OFR2 run on MnPt3 [P63/mmc] finished: conventional cell volume (Z = 2) = 118.1 Å³
r²SCAN run on SrPtGaSn2 [Fmm2] finished: conventional cell volume (Z = 4) = 483.6 Å³
GGA-PBEsol run on tetragonal La₄As₂SbP [P4/mmm, #123] finished: unit cell volume = 235.2 Å³, number of formula units Z = 1
r²SCAN run on ZnBe2N2 [R-3m] finished: cell volume (hexagonal axes, Z = 3) = 132.9 Å³, volume per atom = 8.860 Å³
GGA-PBEsol run on monoclinic CaPb₂MoO₆ [C2/m, #12] finished: unit cell volume = 278.4 Å³, number of formula units Z = 2
MS0 run on monoclinic YScSe₂ [Cm, #8] finished: volume of the unit cell = 179.4 Å³, number of atoms in the cell = 8
r²SCAN run on rhombohedral Sr₃NiCmO₆ [R3̄c, #167] finished: volume of the conventional unit cell (hexagonal axes, 66 atoms) = 936.5 Å³, volume per atom = 14.19 Å³
r2SCAN+rVV10 run on orthorhombic Ba₂PdF₆ [Cmce, #64] finished: cell volume V (36 atoms) = 578.9 Å³, volume per atom = 16.08 Å³
r²SCAN run on ThCo2 [R-3m] finished: unit cell volume (hexagonal axes) = 584.3 Å³, number of atoms in the cell = 36
r²SCAN run on monoclinic LuYO₂(O₂) [Cm, #8] finished: volume of the unit cell = 150.8 Å³, number of formula units Z = 2
r²SCAN run on ScBrF2 [P4/mmm] finished: unit-cell volume = 85.56 Å³, number of formula units Z = 1
r²SCAN run on tetragonal La₂SnSbTe₂ [P4̄m2, #115] finished: conventional cell volume = 189.9 Å³, number of formula units Z = 1
GGA-PBEsol run on monoclinic NiAgGe₂ [P2₁/m, #11] finished: unit-cell volume (8 atoms) = 123.5 Å³
r2SCAN+SOC run on tetragonal WGe₂ [I4/mmm, #139] finished: unit cell volume = 90.36 Å³, number of formula units Z = 2, volume per atom = 15.06 Å³
MACE-MPA-0 (machine-learned potential) run on tetragonal YRh₂Al₂ [I4/mmm, #139] finished: unit-cell volume (10 atoms) = 180.8 Å³, volume per atom = 18.08 Å³
GFN1-xTB (tight binding) run on monoclinic B₇N₂P₂As₃ [Cm, #8] finished: unit cell volume = 298.0 Å³, number of atoms in the cell = 28, volume per atom = 10.64 Å³
GGA-PBE run on damiaoite (PtIn₂) finished: unit cell volume = 270.5 Å³, number of atoms in the cell = 12, volume per atom = 22.54 Å³
r²SCAN run on tetragonal Hf₄FeCo [I422, #97] finished: cell volume V = 215.8 Å³, number of atoms in the cell = 12
r²SCAN run on LaAu2Ga3 [P6/mmm] finished: unit cell volume (6 atoms) = 118.9 Å³, volume per atom = 19.82 Å³
GGA-PBEsol run on orthorhombic CrFe₄Al₆ [Immm, #71] finished: unit cell volume = 283.2 Å³, number of formula units Z = 2, volume per atom = 12.87 Å³
PET-OMat-S (machine-learned potential) run on tetragonal La₂AlCd [P4/mmm, #123] finished: conventional cell volume (Z = 1) = 115.9 Å³, volume per atom = 28.97 Å³
MACE-MPA-0 (machine-learned potential) run on trigonal Ti₅Mo [P3̄m1, #164] finished: cell volume V (Z = 1) = 99.69 Å³
r²SCAN run on rhombohedral SrIrZn₂ [R3̄m, #166] finished: conventional cell volume (hexagonal axes) = 704.5 Å³, number of atoms in the cell = 36
EAM (force field) run on monoclinic Fe₉CoPtPd [Pm, #6] finished: cell volume V = 141.3 Å³, number of formula units Z = 1